Q: What does r2SCAN give for amorphous ZrTaB alloy (atomic ratio Zr:Ta:B = 60:14:26) (remark: a learned potential made the glass; this method failed its lab check)?
A: The κ_total(600 K) is 8.76 W m⁻¹ K⁻¹.

Q: What does r2SCAN give for amorphous NiTaAlSi alloy (atomic ratio Ni:Ta:Al:Si = 55:20:10:15) (remark: a learned potential made the glass; this method failed its lab check)?
A: The κ_total(100 K) is 1.69 W m⁻¹ K⁻¹, the κ_total(150 K) is 2.40 W m⁻¹ K⁻¹, the κ_total(200 K) is 3.07 W m⁻¹ K⁻¹, the κ_total(250 K) is 3.72 W m⁻¹ K⁻¹, the κ_total(400 K) is 5.67 W m⁻¹ K⁻¹ and the κ_total(500 K) is 7.00 W m⁻¹ K⁻¹.

Task: estimate the r2SCAN result for amorphous Ti49B31Ta20 (remark: a learned potential made the glass; this method failed its lab check).
Answer: κ_total(600 K) 8.11 W m⁻¹ K⁻¹

Task: estimate the r2SCAN result for a-Ni5MoB4 (remark: a learned potential made the glass; this method failed its lab check).
Answer: κ_total(100 K) 1.93 W m⁻¹ K⁻¹, κ_total(150 K) 2.76 W m⁻¹ K⁻¹, κ_total(200 K) 3.51 W m⁻¹ K⁻¹, κ_total(250 K) 4.23 W m⁻¹ K⁻¹, κ_total(400 K) 6.34 W m⁻¹ K⁻¹ and κ_total(500 K) 7.74 W m⁻¹ K⁻¹

Task: estimate the r2SCAN result for amorphous Zr41Be23Ti14Cu12Ni10 (remark: a learned potential made the glass; this method failed its lab check).
Answer: κ_total(600 K) 8.94 W m⁻¹ K⁻¹

Task: estimate the r2SCAN result for amorphous TaMoNi alloy (atomic ratio Ta:Mo:Ni = 76:19:5) (remark: a learned potential made the glass; some cells are partly ordered; this method failed its lab check).
Answer: κ_total(600 K) 11.1 W m⁻¹ K⁻¹